First-principles data

γ-BiB3O6 (P21/c), Cl on O's site, site 4e at 0.23 0.58 0.94, in the growth that favours it most by r2SCAN with HSE06 band edges (remark: further charges may be stable) → formation energy (charge +1, Fermi level at VBM) -0.76 eV, formation energy (charge 0, Fermi level at VBM) 3.12 eV
O14 P5 Sb1 (Pnma, orthorhombic), H in an interstitial position (H_i), in the growth limit that most favours this defect by r2SCAN with HSE06 band edges → formation energy (charge +1, Fermi level at VBM) -2.45 eV, formation energy (charge -1, Fermi level at VBM) 5.03 eV
Hg1 Mg1 S4 Zn2 (I-42m, tetragonal), Zn antisite on the Mg site (Zn_Mg), in the growth limit that most favours this defect by r2SCAN with HSE06 band edges (remark: further charges may be stable) → formation energy (charge +2, Fermi level at VBM) -0.18 eV, formation energy (charge 0, Fermi level at VBM) -0.04 eV
Ba3 N8 O6 P6 (P-3, trigonal), substitutional S on the N site (S_N), 6g site at fractional coordinates 0.02, 0.33, 0.4, in equilibrium with the competing phases the host would decompose into by r2SCAN with HSE06 band edges → formation energy (charge +1, Fermi level at VBM) 0.37 eV, formation energy (charge 0, Fermi level at VBM) 4.10 eV, formation energy (charge -1, Fermi level at VBM) 7.61 eV, formation energy (charge -2, Fermi level at VBM) 11.61 eV, formation energy (charge -3, Fermi level at VBM) 16.41 eV
stibnite antimony trisulfide (Pnma, orthorhombic), Sb self-interstitial (Sb_i), in the growth limit that most favours this defect by r2SCAN+rVV10 with HSE06 band edges → formation energy (charge +3, Fermi level at VBM) -1.14 eV, formation energy (charge +2, Fermi level at VBM) -0.05 eV, formation energy (charge +1, Fermi level at VBM) 0.67 eV, formation energy (charge 0, Fermi level at VBM) 2.16 eV, formation energy (charge -1, Fermi level at VBM) 3.28 eV
aluminum tantalate (Pbcn, orthorhombic), substitutional Cl on the O site (Cl_O), 8d site (0.23, 0.19, 0.08), growth conditions most favorable to the defect by r2SCAN with HSE06 band edges (remark: further charges may be stable) → formation energy (charge +1, Fermi level at VBM) -1.15 eV, formation energy (charge 0, Fermi level at VBM) 3.27 eV
As3 Ge2 P1 Zn2 (C2, monoclinic), substitutional C on the P site (C_P), in the growth limit that most favours this defect by r2SCAN with HSE06 band edges → formation energy (charge 0, Fermi level at VBM) 2.41 eV, formation energy (charge -1, Fermi level at VBM) 2.42 eV
skutterudite cobalt triarsenide, substitutional N on the As site (N_As), in the growth limit that most favours this defect by r2SCAN with HSE06 band edges → formation energy (charge +1, Fermi level at VBM) 4.26 eV, formation energy (charge 0, Fermi level at VBM) 3.74 eV
barium hydroxybromide (Pnma, orthorhombic), O vacancy defect (Vac_O), in the growth limit that most favours this defect by r2SCAN with HSE06 band edges (remark: further charges may be stable) → formation energy (charge +2, Fermi level at VBM) -2.89 eV, formation energy (charge +1, Fermi level at VBM) -0.02 eV, formation energy (charge 0, Fermi level at VBM) 1.47 eV
calcium metavanadate (C2/m, monoclinic), O vacancy defect (Va_O), 4i site, fractional coordinates 0.09, 0, 0.73, growth regime where this defect forms most readily by r2SCAN with HSE06 band edges (remark: further charges may be stable) → formation energy (charge +1, Fermi level at VBM) -0.85 eV, formation energy (charge 0, Fermi level at VBM) 3.08 eV
ZnAl2S4 (Fd-3m), S on Al's site, in the growth that favours it most by r2SCAN with HSE06 band edges → formation energy (charge +1, Fermi level at VBM) 0.81 eV, formation energy (charge 0, Fermi level at VBM) 2.73 eV, formation energy (charge -1, Fermi level at VBM) 5.05 eV
K3Ge(OH)S3·H2O (P-1), H vacancy, site 2i at 0.36 0.08 0.38, in equilibrium with the phases into which the crystal would decompose by r2SCAN with HSE06 band edges → formation energy (charge 0, Fermi level at VBM) 1.96 eV, formation energy (charge -1, Fermi level at VBM) 2.93 eV
tetracalcium trialuminate (I-43m, cubic), Al antisite on the Ca site (Al_Ca), in the growth limit that most favours this defect by r2SCAN with HSE06 band edges → formation energy (charge +1, Fermi level at VBM) -3.06 eV
orthorhombic Se3 Y2 (No. 70), manganese dopant on an yttrium site, 16g position, fractional coordinates 0.12, 0.12, 0.04, growth environment where the defect forms most readily by r2SCAN+rVV10 with HSE06 band edges → formation energy (charge -1, Fermi level at VBM) 1.63 eV
B2 C2 Ca1 (I4/mcm, tetragonal), substitutional La on the Ca site (La_Ca), in the growth limit that most favours this defect by r2SCAN with HSE06 band edges → formation energy (charge +1, Fermi level at VBM) -0.83 eV, formation energy (charge 0, Fermi level at VBM) 0.14 eV
Mg4 O5 Zn1 (C2/m, monoclinic), substitutional Cl on the O site (Cl_O), 4i site, fractional coordinates 0.4, 0, 0.1, growth regime where this defect forms most readily by r2SCAN with HSE06 band edges (remark: further charges may be stable) → formation energy (charge +1, Fermi level at VBM) -0.12 eV